* Ti2GaN MAX phase: PET-OMat-S (machine-learned potential) unit cell volume 105.3 Å³, number of formula units Z 2
* Co5Cu3Al2 (space group Pm): DFT-PBEsol unit cell volume 113.5 Å³, number of atoms in the cell 10
* Li15Ga4 (space group R-3m): DFT-PBE volume of the unit cell (hexagonal axes) 938.2 Å³, number of formula units Z 3, volume per atom 16.46 Å³
* BeMgZn2S4 (space group P-42m): DFT-r2SCAN unit cell volume (8 atoms) 151.2 Å³, volume per atom 18.90 Å³
* Sb2BP2As (space group Cm): PBE+D3(BJ) volume of the unit cell (24 atoms) 523.0 Å³, volume per atom 21.79 Å³
* FeCl2 (space group I-42d): r2SCAN+U cell volume V 323.9 Å³, number of formula units Z 4
* LiAuSn (space group P63/mmc): DFT (LDA) unit-cell volume 110.3 Å³, number of atoms in the cell 6, volume per atom 18.38 Å³
* SnS2 (space group Pna2_1): DFT-r2SCAN conventional cell volume (12 atoms) 342.2 Å³
* TaWN2 (space group Pmn2_1): DFT-r2SCAN volume of the conventional unit cell 98.66 Å³, number of formula units Z 2
* SiS2 (space group Pnnm): DFT-PBEsol unit-cell volume 99.48 Å³, number of formula units Z 2, volume per atom 16.58 Å³
* LaAl2Si2 (space group P-3m1): DFT-PBE volume of the unit cell 109.4 Å³, number of formula units Z 1
* PrAgAl3 (space group I4mm): HSEsol volume of the unit cell (Z = 2) 201.1 Å³
* FeCr2Ti3(PO4)6 (space group P1): r2SCAN+U volume of the conventional unit cell 444.6 Å³, number of atoms in the cell 36
* Rb2Ca2AsSb (space group P4mm): DFT (LDA) conventional cell volume 212.2 Å³, number of atoms in the cell 6, volume per atom 35.36 Å³
* Ag12Bi3Sn (space group P4/mmm): PET-OMat-S (machine-learned potential) cell volume (16 atoms) 328.4 Å³, volume per atom 20.53 Å³
* Ag2Cu2InSn (space group I4mm): DFT-HSE06 volume of the unit cell (12 atoms) 221.8 Å³